Q: What does r²SCAN+rVV10 give for the Sc-Zr-Co compound ScZrCo4 (F-43m)?
A: The unit cell volume is 312.5 Å³ and the number of atoms in the cell is 24.

Task: estimate the DFT-PBEsol result for the Li-Pt-Al compound Li2Pt3Al6 (P-3m1).
Answer: unit cell volume (Z = 1) 161.8 Å³ and volume per atom 14.71 Å³

Task: estimate the DFT-PBE result for Zr2VRu3Si3 (zirconium vanadium ruthenium silicide) (Amm2).
Answer: unit cell volume 274.4 Å³ and number of formula units Z 2

Task: estimate the PET-OMat-S (machine-learned potential) result for BAlSb2 (R3m).
Answer: unit cell volume (hexagonal axes) 289.9 Å³ and number of formula units Z 3

Q: What does DFT-PBEsol give for the Sc-Cd-Ag compound ScCdAg2 (P4mm)?
A: The unit cell volume (4 atoms) is 74.90 Å³ and the volume per atom is 18.72 Å³.

Task: estimate the DFT-r2SCAN result for the Ni-Ir-Pt-Au compound NiIr3Pt3Au3 (R-3m).
Answer: unit cell volume (hexagonal axes, 60 atoms) 915.0 Å³ and volume per atom 15.25 Å³

Q: What does r²SCAN+rVV10 give for La8Ru3I4 (lanthanum ruthenium iodide) (R-3m)?
A: The unit cell volume (hexagonal axes) is 1479 Å³ and the number of atoms in the cell is 45.

Task: estimate the DFT-r2SCAN result for the La-Ir-Al compound La2Ir9Al16 (Immm).
Answer: unit cell volume 876.4 Å³, number of atoms in the cell 54 and volume per atom 16.23 Å³